DFT results

Task: estimate the r2SCAN+rVV10 result for body-centered cubic Na (110)/fcc Cu (110), coincidence cell 4.
Answer: interfacial work of separation 1.48 J/m^2, shortest interatomic distance across the interface 2.74 angstrom and work function difference (Na minus Cu) -1.58 eV

Q: What does r2SCAN+rVV10 give for tetragonal ZnCN2 (110)/orthorhombic LaYO3 (100)?
A: The interfacial work of separation is 1.10 J/m^2, the shortest interatomic distance across the interface is 1.94 angstrom and the interface dipole potential step ΔV is 1.27 eV.

Q: What does r2SCAN+rVV10 give for cubic TiW (110) [bcc (110)]/cubic ScAuSn (110) (remark: this method failed a lab check: work of separation)?
A: The interfacial work of separation is 3.75 J/m^2.

Task: estimate the r2SCAN+rVV10 result for the RuAl (110)/MoO2 (100) interface (remark: this method failed its lab check).
Answer: interfacial work of separation 2.01 J/m^2, metal–substrate work of adhesion W_a (not exceeding 2σ_metal) 2.01 J/m^2 and angle of contact 105 °

Task: estimate the r2SCAN+rVV10 result for orthorhombic perovskite CaMnO3 (010)/monoclinic BiVO4 (010).
Answer: interfacial work of separation 1.84 J/m^2, shortest interatomic distance across the interface 1.94 angstrom and interface dipole potential step ΔV 0.228 eV

Q: What does r2SCAN+rVV10 give for rhombohedral perovskite PrAlO3 (11-20)/trigonal Te (10-10)?
A: The interfacial work of separation is 0.373 J/m^2, the shortest interatomic distance across the interface is 2.99 angstrom and the interface dipole potential step ΔV is 0.346 eV.

Task: estimate the r2SCAN+rVV10 result for the Li (110)/ZrSiO4 (100) interface (remark: this method failed its lab check).
Answer: interfacial work of separation 1.09 J/m^2, metal–substrate work of adhesion W_a (not exceeding 2σ_metal) 1.09 J/m^2 and angle of contact 7 °

Task: estimate the r2SCAN+rVV10 result for cubic PbS (111)/orthorhombic Ag2BaSnS4 (100).
Answer: interfacial work of separation 0.334 J/m^2, shortest interatomic distance across the interface 3.11 angstrom and interface dipole potential step ΔV -0.404 eV

Task: estimate the r2SCAN+rVV10 result for C2 Ni5Ge3(001) on P63/mmc WS2(0001) (remark: this method failed a lab check: work of separation).
Answer: interfacial work of separation 0.94 J/m^2

Task: estimate the r2SCAN+rVV10 result for rhombohedral Al2O3 (01-12)/cubic Na2S (111), coincidence cell 2.
Answer: interfacial work of separation 0.474 J/m^2, shortest interatomic distance across the interface 2.29 angstrom and interface dipole potential step ΔV 1.61 eV

Task: estimate the r2SCAN+rVV10 result for cubic GaN (100)/tetragonal GeO2 (100).
Answer: interfacial work of separation 3.12 J/m^2, shortest interatomic distance across the interface 1.81 angstrom and interface dipole potential step ΔV 0.86 eV

Task: estimate the r2SCAN+rVV10 result for tetragonal Ni3P (110)/orthorhombic Zn2SnO4 (001) [spinel (100)] (remark: this method failed a lab check: work of separation).
Answer: interfacial work of separation 1.62 J/m^2

Task: estimate the r2SCAN+rVV10 result for tetragonal MnIr (110)/cubic Ca (110).
Answer: interfacial work of separation 2.59 J/m^2, shortest interatomic distance across the interface 2.91 angstrom and work function difference (MnIr minus Ca) 1.91 eV

Q: What does r2SCAN+rVV10 give for Pbam Bi2Al4O9(001) on P213 ZrOS(100), fit 3?
A: The interfacial work of separation is 1.73 J/m^2, the shortest interatomic distance across the interface is 1.85 angstrom and the interface dipole potential step ΔV is 0.438 eV.

Q: What does r2SCAN+rVV10 give for trigonal La2O2S (0001)/cubic HfO2 (111)?
A: The interfacial work of separation is 1.65 J/m^2, the shortest interatomic distance across the interface is 2.07 angstrom and the interface dipole potential step ΔV is -1.56 eV.

Task: estimate the r2SCAN+rVV10 result for C2/m Ni3Sn4(001) on I4/mmm TiAl3(001).
Answer: interfacial work of separation 2.81 J/m^2, shortest interatomic distance across the interface 2.34 angstrom and work function difference (Ni3Sn4 minus TiAl3) 0.08 eV

Task: estimate the r2SCAN+rVV10 result for cubic HoTl (110)/tetragonal TmOI (001) (remark: this method failed a lab check: work of separation).
Answer: interfacial work of separation 0.27 J/m^2

Q: What does r2SCAN+rVV10 give for hexagonal WC (10-10)/full-Heusler Co2MnAl (100)?
A: The interfacial work of separation is 5.99 J/m^2, the shortest interatomic distance across the interface is 1.97 angstrom and the work function difference (WC minus Co2MnAl) is 1.20 eV.

Task: estimate the r2SCAN+rVV10 result for tetragonal PdSe (100)/rhombohedral InSe (0001).
Answer: interfacial work of separation 0.39 J/m^2, shortest interatomic distance across the interface 2.63 angstrom and interface dipole potential step ΔV 0.31 eV

Q: What does r2SCAN+rVV10 give for the Cu (111)/HfSiO4 (100) interface (remark: this method failed a lab check: a work of adhesion's change between two substrates)?
A: The interfacial work of separation is 0.89 J/m^2, the metal–substrate work of adhesion W_a (not exceeding 2σ_metal) is 0.89 J/m^2 and the angle of contact is 121 °.

Q: What does r2SCAN+rVV10 give for Pnma Ca2Ge(001) on Pnma TlAgTe(100)?
A: The interfacial work of separation is 1.30 J/m^2, the shortest interatomic distance across the interface is 2.68 angstrom and the interface dipole potential step ΔV is -0.688 eV.

Q: What does r2SCAN+rVV10 give for hexagonal MoS2 (0001)/cubic Na2Se (111)?
A: The interfacial work of separation is 0.300 J/m^2, the shortest interatomic distance across the interface is 2.87 angstrom and the interface dipole potential step ΔV is 0.616 eV.

Task: estimate the r2SCAN+rVV10 result for post-perovskite CaPtO3 (010)/tetragonal SnO2 (100), coincidence cell 2.
Answer: interfacial work of separation 1.92 J/m^2, shortest interatomic distance across the interface 2.08 angstrom and interface dipole potential step ΔV 0.607 eV

Q: What does r2SCAN+rVV10 give for cubic AlP (110)/rhombohedral NaBiO3 (0001)?
A: The interfacial work of separation is 0.21 J/m^2, the shortest interatomic distance across the interface is 2.86 angstrom and the interface dipole potential step ΔV is 0.52 eV.

Q: What does r2SCAN+rVV10 give for CoAl(110) on BaF2(110) (fluorite structure) (remark: this method failed a lab check: a work of adhesion's change between two substrates)?
A: The interfacial work of separation is 0.40 J/m^2, the metal–substrate work of adhesion W_a (not exceeding 2σ_metal) is 0.40 J/m^2 and the angle of contact is 148 °.

Task: estimate the r2SCAN+rVV10 result for tetragonal InGaSb2 (100) [zincblende (110)]/cubic ZnSe (110).
Answer: interfacial work of separation 0.367 J/m^2, shortest interatomic distance across the interface 2.58 angstrom and interface dipole potential step ΔV -0.325 eV

Task: estimate the r2SCAN+rVV10 result for α-CaF2 (110)/rhombohedral RbPrSe2 (10-14), coincidence cell 2.
Answer: interfacial work of separation 0.487 J/m^2, shortest interatomic distance across the interface 2.31 angstrom and interface dipole potential step ΔV -1.23 eV

Q: What does r2SCAN+rVV10 give for hexagonal MnAs (10-11)/hexagonal Hf (0001)?
A: The interfacial work of separation is 3.42 J/m^2, the shortest interatomic distance across the interface is 2.56 angstrom and the work function difference (MnAs minus Hf) is 0.27 eV.

Q: What does r2SCAN+rVV10 give for tetragonal MnGa (001)/rhombohedral Al4C3 (0001) (remark: this method failed a lab check: work of separation)?
A: The interfacial work of separation is 2.06 J/m^2.

Q: What does r2SCAN+rVV10 give for tetragonal MgF2 (110)/α-CaF2 (111), coincidence cell 2?
A: The interfacial work of separation is 0.732 J/m^2, the shortest interatomic distance across the interface is 1.98 angstrom and the interface dipole potential step ΔV is 1.24 eV.

Task: estimate the r2SCAN+rVV10 result for P-3m1 ZrS2(0001) on Ia-3 AgSbF6(110).
Answer: interfacial work of separation 0.162 J/m^2, shortest interatomic distance across the interface 2.77 angstrom and interface dipole potential step ΔV -0.235 eV

Task: estimate the r2SCAN+rVV10 result for cubic BP (110)/rhombohedral TlBiTe2 (10-14).
Answer: interfacial work of separation 0.87 J/m^2, shortest interatomic distance across the interface 2.32 angstrom and interface dipole potential step ΔV 1.63 eV